compound & space group & theory & ΔE vs. P2/m order [meV atom⁻¹] \\
\hline
Ba2SrCaS4 & P-1, No. 2 & HSE06 & 18.89 \\